First-principles data

Crystal, Symmetry, Method, Result
Fe₇SnAl₄, #164, SevenNet-l3i5 (machine-learned potential), unit-cell volume 155.9 Å³; number of atoms in the cell 12
Sr₂Ge₂SeS₃, #9, r²SCAN, cell volume 789.8 Å³; number of formula units Z 4
Cd₂Hg₂Se₃Te, #156, N12-SX, cell volume V 245.8 Å³; number of atoms in the cell 8
KIO₃, #173, vdW-DF3-opt2, unit cell volume 212.6 Å³; number of formula units Z 2
CuO, #131, PBEsol, cell volume (Z = 2) 42.66 Å³
Ga₂NAs, #31, r²SCAN, unit-cell volume 130.5 Å³; number of formula units Z 2; volume per atom 16.32 Å³
Cr₃Al, #166, r²SCAN, cell volume (hexagonal axes) 318.5 Å³; number of formula units Z 6; volume per atom 13.27 Å³
CrFe₄Ni, #216, r²SCAN+rVV10, volume of the conventional unit cell 303.8 Å³; number of formula units Z 4
Y5Rh2Te2, Cmce, r²SCAN+rVV10, cell volume V (36 atoms) 928.4 Å³
TiOBr, #59, rev-vdW-DF2, conventional cell volume 107.7 Å³; number of atoms in the cell 6
SrCaLa₂Rh, #123, PBEsol, unit cell volume (Z = 1) 180.4 Å³
NdPmO₂Se, #156, r²SCAN, unit cell volume 96.55 Å³; number of atoms in the cell 5